{"compound": "tetragonal NbLaO4", "system": "vanadium at the Nb position", "method": "r2SCAN with HSE06 band edges", "remark": "further charges may be stable", "relaxation energy (hole capture at charge -1) [eV]": 1.05, "mean phonon energy (hole capture at charge -1) [meV]": 80, "lower bound on the Huang Rhys factor (hole capture at charge -1)": 13.1, "emission width at 300 K (hole capture at charge -1) [eV]": 0.71}